crystal, symmetry, method, remark, result
hexagonal CsAlF4, #189, DFT (r2SCAN), -, Cv (T = 50 K) 31.8 J/(mol K); Cv (T = 100 K) 62.4 J/(mol K); Cv (T = 200 K) 102.0 J/(mol K); Cv (T = 298 K) 121.8 J/(mol K); Cv (T = 600 K) 141.0 J/(mol K); Cv (T = 1000 K) 146.4 J/(mol K)
a-Te0.42Ge0.29As0.21Se0.08, -, r2SCAN+rVV10, a learned potential made the glass, vibrational entropy at 300 K 5.26 k_B per atom; ZPVE 23.5 meV atom⁻¹
hexagonal NaNbO2, #194, "r2SCAN+rVV10, quasi-harmonic to first order, at constant pressure, with the electrons' part, if any", -, r2SCAN isobaric heat capacity at 300 K 77.6 J/(mol K)
Ag3InSn2, Cmcm, DFT (r2SCAN), -, energy above the convex hull 96 meV atom⁻¹; atomisation energy per atom 2.86 eV/atom; Fermi-level density of states 0.26 per eV per atom; band value of the electronic specific heat coefficient 3.66 mJ/(mol K²); mass density 8.32 g/cm3; DFT+SOC formation energy 0.061 eV/atom